r2SCAN+rVV10 gives BeSc2S4 (#227) a cell volume of 1053 Å³ and a number of formula units Z of 8.

DFT-r2SCAN predicts that Rh7B3 (#186) has a unit-cell volume of 231.8 Å³, a number of atoms in the cell of 20 and a volume per atom of 11.59 Å³.